{"formula": "SnAg2SrSe4", "sg": "I222", "xc": "r2SCAN with spin–orbit coupling", "remark": "The undoped crystal's own electrons and holes change the coefficient by 10 μV/K or more up to 10¹⁸ per cm³ at 300 K, up to 10¹⁹ at 600 K and up to 10¹⁹ at 900 K, and the second set's often at heavier doping and lower temperature too. Those values hang on the gap, and on giving electrons and holes the same relaxation time. r2SCAN usually makes a gap too narrow. HSE06 gives these bands a gap of 0.62 eV", "c-axis Seebeck coefficient αc (undoped, T = 300 K) [μV K⁻¹]": -150, "c-axis Seebeck coefficient αc (undoped, T = 600 K) [μV K⁻¹]": -98, "c-axis Seebeck coefficient αc (undoped, T = 900 K) [μV K⁻¹]": -69}
{"formula": "CdAg2SiTe2Se2", "sg": "C2", "xc": "HSE06 with spin–orbit coupling", "Seebeck coefficient at zero doping and T = 600 K [μV K⁻¹]": -700, "Seebeck coefficient at zero doping and T = 900 K [μV K⁻¹]": -462}
{"formula": "ZnCaAsF", "sg": "P4/nmm", "xc": "HSE06 with spin–orbit coupling", "Seebeck coefficient at zero doping and T = 900 K [μV K⁻¹]": -233}
{"formula": "ordered GeTe0.8S0.2", "sg": "Imm2", "xc": "r2SCAN with spin–orbit coupling", "remark": "The undoped crystal's own electrons and holes change the coefficient by 10 μV/K or more up to 10¹⁹ per cm³ at 600 K and up to 10¹⁹ at 900 K, and the second set's often at heavier doping and lower temperature too. Those values hang on the gap, and on giving electrons and holes the same relaxation time. r2SCAN usually makes a gap too narrow. HSE06 gives these bands a gap of 0.47 eV", "c-axis Seebeck coefficient αc (undoped, T = 300 K) [μV K⁻¹]": 263, "c-axis Seebeck coefficient αc (undoped, T = 600 K) [μV K⁻¹]": 119, "c-axis Seebeck coefficient αc (undoped, T = 900 K) [μV K⁻¹]": 41}
{"formula": "InHg2AgTe4", "sg": "I-42m", "xc": "r2SCAN with spin–orbit coupling", "remark": "The undoped crystal's own electrons and holes change the coefficient by 10 μV/K or more up to 10¹⁹ per cm³ at 300 K, up to 10¹⁹ at 600 K and up to 10²⁰ at 900 K, and the second set's often at heavier doping and lower temperature too. Those values, of which some even have their sign reversed, hang on the gap, and on giving electrons and holes the same relaxation time. r2SCAN usually makes a gap too narrow. HSE06 gives these bands a gap of 0.25 eV", "Seebeck coefficient at zero doping and T = 300 K [μV K⁻¹]": -72, "Seebeck coefficient at zero doping and T = 600 K [μV K⁻¹]": -64, "Seebeck coefficient at zero doping and T = 900 K [μV K⁻¹]": -58}
{"formula": "Sn4RuMg", "sg": "I4/mcm", "xc": "HSE06 with spin–orbit coupling", "Seebeck coefficient along a at zero doping and T = 300 K [μV K⁻¹]": -16, "Seebeck coefficient along a at zero doping and T = 600 K [μV K⁻¹]": -23, "Seebeck coefficient along a at zero doping and T = 900 K [μV K⁻¹]": -26, "c-axis Seebeck coefficient αc (undoped, T = 300 K) [μV K⁻¹]": 15, "c-axis Seebeck coefficient αc (undoped, T = 600 K) [μV K⁻¹]": 13, "c-axis Seebeck coefficient αc (undoped, T = 900 K) [μV K⁻¹]": 11}
{"formula": "Pt3ZnO6", "sg": "Cmmm", "xc": "HSE06 with spin–orbit coupling", "Seebeck coefficient along a at zero doping and T = 600 K [μV K⁻¹]": -1098, "Seebeck coefficient along a at zero doping and T = 900 K [μV K⁻¹]": -824, "thermopower S (undoped, b direction, 600 K) [μV K⁻¹]": -1083, "thermopower S (undoped, b direction, 900 K) [μV K⁻¹]": -798, "c-axis Seebeck coefficient αc (undoped, T = 600 K) [μV K⁻¹]": 824, "c-axis Seebeck coefficient αc (undoped, T = 900 K) [μV K⁻¹]": 585}
{"formula": "YScN2", "sg": "R-3m", "xc": "r2SCAN with spin–orbit coupling", "remark": "The undoped crystal's own electrons and holes change the coefficient by 10 μV/K or more up to 10¹⁹ per cm³ at 600 K and up to 10¹⁹ at 900 K, and the second set's often at heavier doping and lower temperature too. Those values, of which some even have their sign reversed, hang on the gap, and on giving electrons and holes the same relaxation time. r2SCAN usually makes a gap too narrow. HSE06 gives these bands a gap of 0.94 eV", "Seebeck coefficient along a at zero doping and T = 300 K [μV K⁻¹]": -325, "Seebeck coefficient along a at zero doping and T = 600 K [μV K⁻¹]": -167, "Seebeck coefficient along a at zero doping and T = 900 K [μV K⁻¹]": -116, "c-axis Seebeck coefficient αc (undoped, T = 300 K) [μV K⁻¹]": -318, "c-axis Seebeck coefficient αc (undoped, T = 600 K) [μV K⁻¹]": -185, "c-axis Seebeck coefficient αc (undoped, T = 900 K) [μV K⁻¹]": -133}
{"formula": "t-tellurium", "xc": "r2SCAN with spin–orbit coupling", "remark": "The undoped crystal's own electrons and holes change the coefficient by 10 μV/K or more up to 10¹⁸ per cm³ at 300 K, up to 10¹⁹ at 600 K and up to 10²⁰ at 900 K, and the second set's often at heavier doping and lower temperature too. Those values hang on the gap, and on giving electrons and holes the same relaxation time. r2SCAN usually makes a gap too narrow. HSE06 gives these bands a gap of 0.37 eV", "Seebeck coefficient at zero doping and T = 300 K [μV K⁻¹]": -92, "Seebeck coefficient at zero doping and T = 600 K [μV K⁻¹]": -3, "Seebeck coefficient at zero doping and T = 900 K [μV K⁻¹]": 60}
{"formula": "Bi6GeSe10", "sg": "R-3m", "xc": "r2SCAN with spin–orbit coupling", "remark": "The undoped crystal's own electrons and holes change the coefficient by 10 μV/K or more up to 10¹⁸ per cm³ at 300 K, up to 10¹⁹ at 600 K and up to 10²⁰ at 900 K, and the second set's often at heavier doping and lower temperature too. Those values, of which some even have their sign reversed, hang on the gap, and on giving electrons and holes the same relaxation time. r2SCAN usually makes a gap too narrow. HSE06 gives these bands a gap of 0.18 eV", "Seebeck coefficient along a at zero doping and T = 300 K [μV K⁻¹]": -74, "Seebeck coefficient along a at zero doping and T = 600 K [μV K⁻¹]": -81, "Seebeck coefficient along a at zero doping and T = 900 K [μV K⁻¹]": -85}
{"formula": "Li3As (trilithium arsenide)", "sg": "P63/mmc", "xc": "r2SCAN with spin–orbit coupling", "remark": "The undoped crystal's own electrons and holes change the coefficient by 10 μV/K or more up to 10¹⁸ per cm³ at 900 K, and the second set's often at heavier doping and lower temperature too. Those values hang on the gap, and on giving electrons and holes the same relaxation time. r2SCAN usually makes a gap too narrow. HSE06 gives these bands a gap of 1.08 eV", "Seebeck coefficient at zero doping and T = 600 K [μV K⁻¹]": -428, "Seebeck coefficient at zero doping and T = 900 K [μV K⁻¹]": -302}
{"formula": "Ag2Si2O5", "sg": "Pbcn", "xc": "r2SCAN with spin–orbit coupling", "Seebeck coefficient at zero doping and T = 900 K [μV K⁻¹]": -799}
{"formula": "Sn2RuNiNb2", "sg": "I-42d", "xc": "r2SCAN with spin–orbit coupling", "remark": "The undoped crystal's own electrons and holes change the coefficient by 10 μV/K or more up to 10¹⁹ per cm³ at 600 K and up to 10²⁰ at 900 K, and the second set's often at heavier doping and lower temperature too. Those values, of which some even have their sign reversed, hang on the gap, and on giving electrons and holes the same relaxation time. HSE06 gives these bands a gap of 0.58 eV", "Seebeck coefficient at zero doping and T = 300 K [μV K⁻¹]": 87, "Seebeck coefficient at zero doping and T = 600 K [μV K⁻¹]": 2, "Seebeck coefficient at zero doping and T = 900 K [μV K⁻¹]": -49}
{"formula": "Ge3Te2Se", "sg": "P-3m1", "xc": "r2SCAN with spin–orbit coupling", "remark": "The undoped crystal's own electrons and holes change the coefficient by 10 μV/K or more up to 10¹⁸ per cm³ at 300 K, up to 10¹⁹ at 600 K and up to 10²⁰ at 900 K, and the second set's often at heavier doping and lower temperature too. Those values hang on the gap, and on giving electrons and holes the same relaxation time. r2SCAN usually makes a gap too narrow. HSE06 gives these bands a gap of 0.29 eV", "Seebeck coefficient at zero doping and T = 300 K [μV K⁻¹]": 118, "Seebeck coefficient at zero doping and T = 600 K [μV K⁻¹]": 64, "Seebeck coefficient at zero doping and T = 900 K [μV K⁻¹]": 46}
{"formula": "Mg3Si9B36C", "sg": "R3m", "xc": "HSE06 with spin–orbit coupling", "Seebeck coefficient along a at zero doping and T = 900 K [μV K⁻¹]": -478, "c-axis Seebeck coefficient αc (undoped, T = 900 K) [μV K⁻¹]": -456}
{"formula": "rhombohedral BaBiO3", "sg": "R-3", "xc": "HSE06 with spin–orbit coupling", "Seebeck coefficient along a at zero doping and T = 600 K [μV K⁻¹]": -215, "Seebeck coefficient along a at zero doping and T = 900 K [μV K⁻¹]": -145, "c-axis Seebeck coefficient αc (undoped, T = 600 K) [μV K⁻¹]": -143, "c-axis Seebeck coefficient αc (undoped, T = 900 K) [μV K⁻¹]": -96}
{"formula": "ScAgBaSe2S", "sg": "Cmcm", "xc": "HSE06 with spin–orbit coupling", "Seebeck coefficient at zero doping and T = 900 K [μV K⁻¹]": -42}
{"formula": "ordered AuBSe0.5S1.5", "sg": "C2", "xc": "r2SCAN with spin–orbit coupling", "thermopower S (undoped, best-conducting direction, 900 K) [μV K⁻¹]": -456, "intrinsic S at T = 900 K along the principal axis with the second-largest σ [μV K⁻¹]": -332, "intrinsic Seebeck coefficient along the least conductive principal axis at 900 K [μV K⁻¹]": -497}
{"formula": "ZnIr2B2", "sg": "I4/mmm", "xc": "r2SCAN with spin–orbit coupling", "remark": "The undoped crystal's own electrons and holes change the coefficient by 10 μV/K or more up to 10²¹ per cm³ at 300 K, up to 10²¹ at 600 K and up to 10²¹ at 900 K, and the second set's often at heavier doping and lower temperature too. Those values hang on the overlap, and on giving electrons and holes the same relaxation time. r2SCAN can close a real gap. HSE06 gives these bands no gap", "Seebeck coefficient along a at zero doping and T = 300 K [μV K⁻¹]": 11, "Seebeck coefficient along a at zero doping and T = 600 K [μV K⁻¹]": 14, "Seebeck coefficient along a at zero doping and T = 900 K [μV K⁻¹]": 15, "c-axis Seebeck coefficient αc (undoped, T = 300 K) [μV K⁻¹]": -35, "c-axis Seebeck coefficient αc (undoped, T = 600 K) [μV K⁻¹]": -82, "c-axis Seebeck coefficient αc (undoped, T = 900 K) [μV K⁻¹]": -119}
{"formula": "PtRb2As2", "sg": "Cmcm", "xc": "r2SCAN with spin–orbit coupling", "remark": "The undoped crystal's own electrons and holes change the coefficient by 10 μV/K or more up to 10¹⁹ per cm³ at 600 K and up to 10²⁰ at 900 K, and the second set's often at heavier doping and lower temperature too. Those values, of which some even have their sign reversed, hang on the gap, and on giving electrons and holes the same relaxation time. r2SCAN usually makes a gap too narrow", "c-axis Seebeck coefficient αc (undoped, T = 300 K) [μV K⁻¹]": 844, "c-axis Seebeck coefficient αc (undoped, T = 600 K) [μV K⁻¹]": 486, "c-axis Seebeck coefficient αc (undoped, T = 900 K) [μV K⁻¹]": 351}
{"formula": "GaPt2Hf2Sb", "sg": "I-42d", "xc": "r2SCAN with spin–orbit coupling", "remark": "The undoped crystal's own electrons and holes change the coefficient by 10 μV/K or more up to 10¹⁸ per cm³ at 900 K, and the second set's often at heavier doping and lower temperature too. Those values hang on the gap, and on giving electrons and holes the same relaxation time. HSE06 gives these bands a gap of 1.20 eV", "Seebeck coefficient along a at zero doping and T = 600 K [μV K⁻¹]": 16, "Seebeck coefficient along a at zero doping and T = 900 K [μV K⁻¹]": -32, "c-axis Seebeck coefficient αc (undoped, T = 600 K) [μV K⁻¹]": 73, "c-axis Seebeck coefficient αc (undoped, T = 900 K) [μV K⁻¹]": 40}
{"formula": "CaGe3S4", "sg": "Cmcm", "xc": "r2SCAN with spin–orbit coupling", "remark": "The undoped crystal's own electrons and holes change the coefficient by 10 μV/K or more up to 10¹⁸ per cm³ at 900 K, and the second set's often at heavier doping and lower temperature too. Those values hang on the gap, and on giving electrons and holes the same relaxation time. r2SCAN usually makes a gap too narrow. HSE06 gives these bands a gap of 1.10 eV", "Seebeck coefficient along a at zero doping and T = 600 K [μV K⁻¹]": 162, "Seebeck coefficient along a at zero doping and T = 900 K [μV K⁻¹]": -30, "thermopower S (undoped, b direction, 600 K) [μV K⁻¹]": 374, "thermopower S (undoped, b direction, 900 K) [μV K⁻¹]": 178, "c-axis Seebeck coefficient αc (undoped, T = 600 K) [μV K⁻¹]": 25, "c-axis Seebeck coefficient αc (undoped, T = 900 K) [μV K⁻¹]": 52}
{"formula": "NaBeAs", "sg": "P63/mmc", "xc": "r2SCAN with spin–orbit coupling", "Seebeck coefficient along a at zero doping and T = 900 K [μV K⁻¹]": 192}
{"formula": "Rb2As3", "sg": "Fmmm", "xc": "r2SCAN with spin–orbit coupling", "remark": "The undoped crystal's own electrons and holes change the coefficient by 10 μV/K or more up to 10¹⁸ per cm³ at 600 K and up to 10¹⁹ at 900 K, and the second set's often at heavier doping and lower temperature too. Those values hang on the gap, and on giving electrons and holes the same relaxation time. r2SCAN usually makes a gap too narrow. HSE06 gives these bands a gap of 0.93 eV", "Seebeck coefficient along a at zero doping and T = 600 K [μV K⁻¹]": 76, "Seebeck coefficient along a at zero doping and T = 900 K [μV K⁻¹]": 47, "thermopower S (undoped, b direction, 600 K) [μV K⁻¹]": 443, "thermopower S (undoped, b direction, 900 K) [μV K⁻¹]": 344, "c-axis Seebeck coefficient αc (undoped, T = 600 K) [μV K⁻¹]": -296, "c-axis Seebeck coefficient αc (undoped, T = 900 K) [μV K⁻¹]": -199}